Computed values

hexagonal TaWTe<sub>4</sub> (P-6m2) was studied in rVV10, where its unit-cell volume (6 atoms) equals 164.6 Å³.